Formula & Space group & Case & Method & Result \\
\hline
RbOsOBr4 & C2/m & - & r²SCAN+rVV10 & nearest-neighbour Os–O distance 1.88 Å; nearest-neighbour Os–Br distance 2.48 Å; nearest-neighbour Rb–Br distance 3.36 Å \\
CsCl-type barium sulfide & - & electrons in the conduction band & HSE06 + SOC & (PF/τ)_max (300 K) 7.2 ×10¹⁰ W/(m K² s); (PF/τ)_max (600 K) 20 ×10¹⁰ W/(m K² s); (PF/τ)_max (900 K) 37 ×10¹⁰ W/(m K² s) \\
Ni3K4O6 & P1 & - & r²SCAN+U & formation energy from the elements -1.3 eV/atom \\
monoclinic gallium(III) oxide & - & complex of a Sn-on-Ga substitution and a Zr-on-Ga substitution & HSE & magnetic moment (q = +2) 0 μ_B \\